{"formula": "tetragonal V2NiSn6", "sg": "No. 140", "xc": "DFT (r2SCAN)", "volume of the unit cell [Å³]": 734.8, "number of formula units Z": 4, "volume per atom [Å³]": 20.41}
{"formula": "B1 gallium(III) phosphide", "xc": "RPBE", "volume of the unit cell [Å³]": 141.6, "number of formula units Z": 4}
{"formula": "Ga3Sb2As", "sg": "Imm2", "xc": "MACE-MPA-0 (machine-learned potential)", "volume of the unit cell [Å³]": 332.5, "number of atoms in the cell": 12}
{"formula": "triclinic Zr2S4Br3Cl", "sg": "No. 1", "xc": "HSE06+D3(BJ)", "volume of the unit cell [Å³]": 244.5, "number of formula units Z": 1, "volume per atom [Å³]": 24.45}
{"formula": "tetragonal BaFe2O4 (barium monoferrite)", "sg": "No. 82", "xc": "r²SCAN+U", "volume of the unit cell (14 atoms) [Å³]": 242.1}
{"formula": "TaNbSe5", "sg": "Pmm2", "xc": "DFT (PBE)", "volume of the unit cell (Z = 2) [Å³]": 372.8}
{"formula": "Sn2C5Si", "sg": "R3m", "xc": "PET-OMAD-S (machine-learned potential)", "volume of the unit cell (hexagonal axes, 24 atoms) [Å³]": 293.3}
{"formula": "tetragonal SiTe2 (silicon ditelluride)", "sg": "No. 140", "xc": "DFT (LDA)", "volume of the unit cell (Z = 4) [Å³]": 302.1}
{"formula": "trigonal CaAgGaSb2", "sg": "No. 156", "xc": "DFT (PBEsol)", "volume of the unit cell [Å³]": 130.6, "number of atoms in the cell": 5}
{"formula": "rhombohedral LaGe2SbSe6", "sg": "No. 146", "xc": "rev-vdW-DF2", "volume of the unit cell (hexagonal axes) [Å³]": 854.1, "number of atoms in the cell": 30, "volume per atom [Å³]": 28.47}
{"formula": "2H-cuprous aluminate", "sg": "No. 194", "xc": "SevenNet-l3i5 (machine-learned potential)", "volume of the unit cell [Å³]": 81.80, "number of atoms in the cell": 8}
{"formula": "rhombohedral BiMoO3", "sg": "No. 161", "xc": "r²SCAN+U", "volume of the unit cell (hexagonal axes, Z = 6) [Å³]": 410.1}